DFT results

We ran PET-MAD-S 1.6 (machine-learned potential) on Al3AsInPSb2 (Cm, #8) and found that its cell volume is 426.7 Å³ and its number of formula units Z is 2.
When C18H8N4S2 (C2/m, #12) is calculated with rVV10, the volume of the unit cell is 674.1 Å³ and the number of formula units Z is 2.